Calculated properties

| formula | symmetry | theory | remark | result |
|---|---|---|---|---|
| cubic TiIn2Cl6 | Fm-3m | DFT-PBE | - | magnetic moment per formula unit 0.00 μB |
| orthorhombic NiPtCoFe | Pmmm | revTPSS | - | total spin moment 5.67 μB/formula unit |
| Be4Ti4N7 | P-3m1 | DFT-r2SCAN | - | net magnetic moment 0.00 μB per formula unit |
| cubic VCo2Ge | Fm-3m | DFT-r2SCAN | - | magnetic moment 3.0 μB per formula unit |
| cubic Ag3Mn | Pm-3m | SCAN+rVV10 | not the ground state | net moment 4.46 μB/formula unit |
| CoPt | Pm-3m | DFT-r2SCAN | another spin order may be lower | magnetic moment 2.45 μB per formula unit |
| monoclinic CuBiO2 | P21/m | r2SCAN+D4 | - | magnetic moment per formula unit 0.00 μB |
| orthorhombic Ir9O | Cmcm | DFT-r2SCAN | - | magnetic moment per formula unit 0.00 μB |
| triclinic IrLa3Ca | P-1 | DFT-r2SCAN | - | total moment μ_tot 0.46 μB per formula unit |
| O1-CoO2 | P-3m1 | DFT-r2SCAN | the magnetic order is undecided | total spin moment 0.00 μB/formula unit |
| Ta2MnB2 | P4/mbm | DFT-r2SCAN | - | magnetic moment 0.00 μB/formula unit |
| orthorhombic VCaO3 | Pnma | r2SCAN+U+rVV10 | - | magnetic moment 0.00 μB per formula unit |
| orthorhombic SnBi3O7 | C2221 | r2SCAN+rVV10 | - | magnetic moment per formula unit 0.00 μB |
| rhombohedral Al4Mg19Ba6 | R3m | DFT-r2SCAN | the magnetic order is undecided | total moment μ_tot 0.89 μB per formula unit |
| orthorhombic ScCu3O6 | Cmmm | r2SCAN+U | - | total magnetic moment 0.00 μB per formula unit |
| hexagonal TaMn5 | P-62m | WC | another spin order may be lower | magnetic moment per formula unit 15.58 μB |
| monoclinic Ni3NaO6 | C2/m | r2SCAN+U | the magnetic order is undecided | total spin moment 1.0 μB per formula unit |
| tetragonal IrRuMn2 | P4/mmm | DFT-r2SCAN | - | total spin moment 0.00 μB/formula unit |
| cubic In5La3O12 | Ia-3d | DFT-HSE06 | - | magnetic moment 0.00 μB per formula unit |
| orthorhombic IrCoLa2 | Amm2 | DFT-r2SCAN | - | magnetic moment 0.00 μB per formula unit |
| hexagonal ZnMg2BN3 | P63/mmc | DFT-r2SCAN | - | magnetic moment 0.00 μB per formula unit |
| orthorhombic BeCdSi2O6 | C222 | DFT-r2SCAN | - | magnetic moment 0.00 μB/formula unit |
| tetragonal Mo2WO6 | P42/mnm | DFT-r2SCAN | - | magnetic moment 0.00 μB/formula unit |
| CsVF3 | R-3m | r2SCAN+U | - | total spin moment 0.00 μB/formula unit |